* rhombohedral elemental bismuth: HSE06 with spin–orbit coupling thermoelectric power of the undoped crystal parallel to the a axis at 300 K -64 μV/K, thermoelectric power of the undoped crystal parallel to the a axis at 600 K -36 μV/K, thermoelectric power of the undoped crystal parallel to the a axis at 900 K -9 μV/K, intrinsic S_cc(300 K) -108 μV/K, intrinsic S_cc(600 K) -84 μV/K, intrinsic S_cc(900 K) -68 μV/K
* AlAuS2 (Ibam): r2SCAN+rVV10 Pugh ratio (K/G) 1.74, P-wave velocity V_P 3.18 km s⁻¹, speed of sound (transverse waves) 1.82 km s⁻¹, average elastic wave velocity v_m 2.02 km s⁻¹, Debye temperature (Θ_D) 217 K, minimum lattice thermal conductivity 0.49 W/m-K